Formula & Symmetry & System & Theory & Remark & Result \\
\hline
KCrGeSe$_3$ & P2$_1$/m, #11 & - & r2SCAN+rVV10 & - & μ_0M_s 0.23 T \\
CdZn2S3 & Cc & N on S's site, site 4a at 0.11 0.42 0.37, in the growth that favours it most & r2SCAN with HSE06 band edges & further charges may be stable & charge-state +2 formation energy (E$_F$ at the VB maximum) 2.99 eV; charge-state +1 formation energy (E$_F$ at the VB maximum) 3.13 eV; charge-state 0 formation energy (E$_F$ at the VB maximum) 3.17 eV; charge-state -1 formation energy (E$_F$ at the VB maximum) 3.73 eV \\
MoSi$_2$(110)/Si(001) contact with As dopant atoms on interfacial Si sites & - & impurity sheet density 1.12×10¹⁴ cm⁻² & r2SCAN meta-GGA & an idealized interface; this method failed its lab check & Schottky barrier height change for electrons relative to the clean interface -0.05 eV \\
BiMn$_2$ScO$_6$ & R3, #146 & - & HSE06 hybrid DFT & - & calculated electronic band gap 1.35 eV \\
Sr(In$_x$Y$_{1-x}$)$_2$O$_4$ (x = 0.25) & Pnma, #62 & random-alloy phase & r2SCAN meta-GGA & - & mean In–O NN distance 2.23 Å; mean Y–O NN distance 2.28 Å \\
C$_{36}$H$_{24}$Cl$_4$N$_2$O$_8$ & P$\bar{1}$, #2 & - & r2SCAN+rVV10 & - & energy above the ground-state hull 258 meV/atom; E$_{coh}$ 5.25 eV/atom; mass density 1.63 g/cc \\
MnFe$_3$Nb$_8$O$_{24}$ & P1, #1 & - & r2SCAN+U & - & Mn-site V$_{zz}$ 0.95 ×10²¹ V/m²; manganese electric field gradient (EFG) asymmetry parameter 0.86; magnitude of the Mn quadrupole coupling constant 7.60 MHz; highest Mn NQR frequency 2.06 MHz \\
Y$_6$Mg$_{23}$Ru & Fm$\bar{3}$m, #225 & - & r2SCAN meta-GGA & metallic, and in good metals electrons carry most of the heat & ratio of bulk modulus to shear modulus 2.08; longitudinal sound velocity v$_L$ 5.09 km/s; transverse acoustic velocity 2.76 km/s; Debye-averaged speed of sound 3.08 km/s; θ$_D$ 316 K; glass limit of κ$_{lat}$ 0.70 W/mK \\
Na$_3$LiZn$_2$Si$_2$S$_8$ & P$\bar{4}$, #81 & - & r2SCAN meta-GGA & - & G 14 GPa; Young's modulus E 37 GPa \\
La2Pd4AlSn3 & P-4m2 & - & r2SCAN meta-GGA & - & interband part of Im ε(ω) at a photon energy of 3 eV 6.5; interband part of Im ε(ω) at a photon energy of 5 eV 6.6 \\
HfTiZnAl & P4mm, #99 & - & r2SCAN meta-GGA & - & Hf 5d partial density of states at the Fermi level per eV per Hf atom 0.93; Ti 3d partial density of states at the Fermi level per eV per Ti atom 0.88; Zn 3d partial density of states at the Fermi level per eV per Zn atom 0.016; Al 3p partial density of states at the Fermi level per eV per Al atom 0.15 \\
Nb$_3$Pt$_4$Ga$_2$ & C2/m, #12 & - & r2SCAN meta-GGA & - & Ga 4p orbital occupancy per atom 2.4; mean energy of the filled gallium 4p states measured from the Fermi level -4.15 eV \\
(110) Fe$_3$Ir surface & Fm$\bar{3}$m, #225 & terminated by Fe$_3$Ir over Fe$_3$Ir & r2SCAN meta-GGA & - & surface energy per unit area 2.53 J/m² \\
PdPt$_7$Ge$_2$ & Cm, #8 & - & optB88-vdW & - & atomic volume 16.7 Å^3/atom \\
La3Al2O7 & I4/mmm & - & r2SCAN meta-GGA & - & worst-axis ρ$_{0λ}$ 300 ×10⁻¹⁶ Ω m² \\
NbSi$_2$ & Cmcm, #63 & (001) plane strained biaxially by +2.4%, remaining dimensions unchanged & MACE-MPA-0 (machine-learned potential) & without LO-TO splitting & highest optical phonon frequency at Γ 316 1/cm \\
TiMn$_3$Pt$_{12}$ & P4/mmm, #123 & - & r2SCAN meta-GGA & - & enthalpy of formation -0.63 eV/atom \\
Ga$_2$AsSb & P1, #1 & - & r2SCAN meta-GGA & - & cell parameter a 4.174 Å; b-axis length 7.216 Å; lattice constant c 7.230 Å \\
CuAuF$_4$ & P$\bar{1}$, #2 & - & r2SCAN meta-GGA & - & G 17.5 GPa; Young's modulus E 45.6 GPa; ν 0.30; mass density 6.66 g/cc; B 28.3 GPa; universal anisotropy index (5G_V/G$_R$ + K$_V$/K$_R$ − 6) 2.8 \\
FeCo$_3$Ir$_4$ & I4/mmm, #139 & - & r2SCAN meta-GGA & - & reflectivity at 450 nm 73 %; reflectivity at 550 nm 75 %; reflectivity at 633 nm 74 %; reflectivity at 650 nm 75 % \\
BaSrMgWO$_6$ & F$\bar{4}$3m, #216 & temperature: 300 K & r2SCAN meta-GGA & - & isochoric volumetric heat capacity 2.55 MJ/(m³ K); 100 × F$_{cubic}$/F$_{harmonic}$ at classical thermal displacements 14 \\
AgPdRhO4 & Imma & electrons & HSE06 + spin-orbit coupling & - & Seebeck coefficient at 300 K and a carrier concentration of 1e+18 cm⁻³ -468 μV/K; Seebeck coefficient at 300 K and a carrier concentration of 1e+19 cm⁻³ -279 μV/K; Seebeck coefficient at 300 K and a carrier concentration of 1e+20 cm⁻³ -154 μV/K; Seebeck coefficient at 300 K and a carrier concentration of 1e+21 cm⁻³ -75 μV/K \\
R-3c Ni3C(10-14) on Fd-3m TiW(100) [bcc (100)] & - & - & r2SCAN+rVV10 & - & ideal work of separation (W$_{sep}$) 5.22 J/m²; shortest interfacial contact distance 2.24 Å; contact potential V$_c$ 0.54 eV \\
HgTe & Pa$\bar{3}$, #205 & - & r2SCAN+rVV10 & - & magnetization M 0.00 μB per atom \\